La2Au4InGa3 (space group P-4m2) | DFT (r2SCAN) | In 5s PDOS per atom integrated over occupied states: 1.2 | normalized first moment of the occupied In 5s projected density of states about EF: -5.88 eV | In 5p PDOS per atom integrated over occupied states: 2.2 | normalized first moment of the occupied In 5p projected density of states about EF: -3.17 eV | Ga 4s PDOS per atom integrated over occupied states: 1.3 | normalized first moment of the occupied Ga 4s projected density of states about EF: -6.49 eV
SrTaO2N (space group C2221, orthorhombic) | DFT (r2SCAN) | Ta 5d PDOS per atom integrated over occupied states: 2.5 | centroid of the occupied Ta 5d PDOS (E_VBM = 0): -4.31 eV | O 2p PDOS per atom integrated over occupied states: 5.1 | centroid of the occupied O 2p PDOS (E_VBM = 0): -3.70 eV | N 2p PDOS per atom integrated over occupied states: 4.3 | centroid of the occupied N 2p PDOS (E_VBM = 0): -2.35 eV
ZrNiP2 (space group P4/nmm, tetragonal) | DFT (r2SCAN) | Zr 4d PDOS per atom integrated over occupied states: 3.2 | normalized first moment of the occupied Zr 4d projected density of states about EF: -3.39 eV | Ni 3d PDOS per atom integrated over occupied states: 8.9 | normalized first moment of the occupied Ni 3d projected density of states about EF: -2.36 eV | P 3p PDOS per atom integrated over occupied states: 3.6 | normalized first moment of the occupied P 3p projected density of states about EF: -4.70 eV
Tm2Te3 (space group Fddd, orthorhombic) | r2SCAN+rVV10 | Tm 5d PDOS per atom integrated over occupied states: 1.9 | Te 5s PDOS per atom integrated over occupied states: 1.7 | centroid of the occupied Te 5s PDOS (E_VBM = 0): -10.65 eV | Te 5p PDOS per atom integrated over occupied states: 4.6 | centroid of the occupied Te 5p PDOS (E_VBM = 0): -2.20 eV
Mg2Co3Cu (space group R-3m, rhombohedral) | DFT (r2SCAN) | Co 3d PDOS per atom integrated over occupied states: 7.9 | normalized first moment of the occupied Co 3d projected density of states about EF: -2.38 eV | Cu 3d PDOS per atom integrated over occupied states: 9.8 | normalized first moment of the occupied Cu 3d projected density of states about EF: -3.29 eV
SrLa4P5 (space group Immm, orthorhombic) | r2SCAN+rVV10 | La 5d PDOS per atom integrated over occupied states: 1.9 | La 4f PDOS per atom integrated over occupied states: 0.2 | normalized first moment of the occupied La 4f projected density of states about EF: -0.74 eV | P 3p PDOS per atom integrated over occupied states: 4.1 | normalized first moment of the occupied P 3p projected density of states about EF: -1.04 eV
Lu2Os2Si2C (space group C2/m, monoclinic) | DFT (r2SCAN) | Si 3p PDOS per atom integrated over occupied states: 2.8 | normalized first moment of the occupied Si 3p projected density of states about EF: -4.19 eV | C 2p PDOS per atom integrated over occupied states: 3.2 | normalized first moment of the occupied C 2p projected density of states about EF: -5.19 eV
YbThGe2O7 (space group C2, monoclinic) | DFT (r2SCAN) | Th 5f PDOS per atom integrated over occupied states: 0.6 | normalized first moment of the occupied Th 5f projected density of states about EF: -6.18 eV | Ge 4s PDOS per atom integrated over occupied states: 0.5 | normalized first moment of the occupied Ge 4s projected density of states about EF: -11.34 eV | Ge 4p PDOS per atom integrated over occupied states: 0.9 | normalized first moment of the occupied Ge 4p projected density of states about EF: -8.32 eV
Co3Ni3Rh2 (space group Pmmn, orthorhombic) | DFT (r2SCAN) | Co 3d PDOS per atom integrated over occupied states: 7.7 | normalized first moment of the occupied Co 3d projected density of states about EF: -2.95 eV | Ni 3d PDOS per atom integrated over occupied states: 8.8 | normalized first moment of the occupied Ni 3d projected density of states about EF: -2.33 eV | Rh 4d PDOS per atom integrated over occupied states: 8.4 | normalized first moment of the occupied Rh 4d projected density of states about EF: -3.17 eV
BaPd3Bi2 (space group C2/m, monoclinic) | DFT (r2SCAN) | Ba 5p PDOS per atom integrated over occupied states: 6.0 | normalized first moment of the occupied Ba 5p projected density of states about EF: -13.62 eV | Pd 4d PDOS per atom integrated over occupied states: 9.4 | normalized first moment of the occupied Pd 4d projected density of states about EF: -2.63 eV | Bi 6s PDOS per atom integrated over occupied states: 1.8 | normalized first moment of the occupied Bi 6s projected density of states about EF: -11.13 eV
Sc2Mn4Co3C3 (space group C2/c) | DFT (r2SCAN) | C 2p PDOS per atom integrated over occupied states: 3.4 | normalized first moment of the occupied C 2p projected density of states about EF: -4.48 eV
Ca4InBi (space group P4/mmm, tetragonal) | DFT (r2SCAN) | Bi 6p PDOS per atom integrated over occupied states: 5.0 | normalized first moment of the occupied Bi 6p projected density of states about EF: -2.49 eV
Zr3MnAl3Ge2 (space group P-62m, hexagonal) | DFT (r2SCAN) | Ge 4s PDOS per atom integrated over occupied states: 1.2 | normalized first moment of the occupied Ge 4s projected density of states about EF: -9.85 eV | Ge 4p PDOS per atom integrated over occupied states: 3.1 | normalized first moment of the occupied Ge 4p projected density of states about EF: -3.80 eV
Ag3Sn2Si3P6 (space group I-43m, cubic) | DFT (r2SCAN) | Si 3p PDOS per atom integrated over occupied states: 2.4 | P 3p PDOS per atom integrated over occupied states: 3.7 | centroid of the occupied P 3p PDOS (E_VBM = 0): -4.45 eV
Cu3(SeO3)2F2 (space group C2/m) | r2SCAN+U+rVV10 | Cu 3d PDOS per atom integrated over occupied states: 9.2 | centroid of the occupied Cu 3d PDOS (E_VBM = 0): -2.98 eV | Se 4p PDOS per atom integrated over occupied states: 2.1 | centroid of the occupied Se 4p PDOS (E_VBM = 0): -4.90 eV | O 2p PDOS per atom integrated over occupied states: 4.9 | centroid of the occupied O 2p PDOS (E_VBM = 0): -3.07 eV
MnF2·2H2O (space group C2/m, monoclinic) | r2SCAN+U+rVV10 | F 2p PDOS per atom integrated over occupied states: 5.7 | centroid of the occupied F 2p PDOS (E_VBM = 0): -4.32 eV
Sn6PoSe5 (space group C2/m, monoclinic) | r2SCAN+rVV10 | Sn 5s PDOS per atom integrated over occupied states: 1.9 | normalized first moment of the occupied Sn 5s projected density of states about EF: -6.48 eV | Sn 5p PDOS per atom integrated over occupied states: 1.8 | Po 6p PDOS per atom integrated over occupied states: 4.2 | normalized first moment of the occupied Po 6p projected density of states about EF: -3.15 eV | Se 4p PDOS per atom integrated over occupied states: 4.5
CaZnGe (space group Pnma, orthorhombic) | DFT (r2SCAN) | Zn 3d PDOS per atom integrated over occupied states: 10 | normalized first moment of the occupied Zn 3d projected density of states about EF: -7.99 eV | Ge 4s PDOS per atom integrated over occupied states: 1.7 | normalized first moment of the occupied Ge 4s projected density of states about EF: -8.94 eV | Ge 4p PDOS per atom integrated over occupied states: 4.3 | normalized first moment of the occupied Ge 4p projected density of states about EF: -2.75 eV
Y2AuSn (space group Amm2, orthorhombic) | DFT (r2SCAN) | Sn 5p PDOS per atom integrated over occupied states: 3.3 | normalized first moment of the occupied Sn 5p projected density of states about EF: -2.19 eV
C10H9BrO3 (space group P21, monoclinic) | r2SCAN+rVV10 | C 2p PDOS per atom integrated over occupied states: 2.7 | centroid of the occupied C 2p PDOS (E_VBM = 0): -5.25 eV | H 1s PDOS per atom integrated over occupied states: 0.7 | centroid of the occupied H 1s PDOS (E_VBM = 0): -5.77 eV | O 2p PDOS per atom integrated over occupied states: 4.4 | centroid of the occupied O 2p PDOS (E_VBM = 0): -4.53 eV
ScZr (space group Pnma, orthorhombic) | DFT (r2SCAN) | Sc 3d PDOS per atom integrated over occupied states: 1.8 | normalized first moment of the occupied Sc 3d projected density of states about EF: -1.01 eV | Zr 4d PDOS per atom integrated over occupied states: 3.2 | normalized first moment of the occupied Zr 4d projected density of states about EF: -1.06 eV
Sr5Co2F16 (space group Ccce, orthorhombic) | r2SCAN+U | Co 3d PDOS per atom integrated over occupied states: 6.6 | centroid of the occupied Co 3d PDOS (E_VBM = 0): -4.24 eV | F 2p PDOS per atom integrated over occupied states: 5.7 | centroid of the occupied F 2p PDOS (E_VBM = 0): -1.73 eV
Sr2NiRh3Sn4 (space group P-4m2) | DFT (r2SCAN) | Sn 5p PDOS per atom integrated over occupied states: 2.9 | normalized first moment of the occupied Sn 5p projected density of states about EF: -2.97 eV
Ba2PdAuIn4 (space group Amm2, orthorhombic) | DFT (r2SCAN) | Ba 5p PDOS per atom integrated over occupied states: 6.0 | normalized first moment of the occupied Ba 5p projected density of states about EF: -14.04 eV | Pd 4d PDOS per atom integrated over occupied states: 9.4 | normalized first moment of the occupied Pd 4d projected density of states about EF: -3.04 eV | Au 5d PDOS per atom integrated over occupied states: 9.6 | normalized first moment of the occupied Au 5d projected density of states about EF: -4.95 eV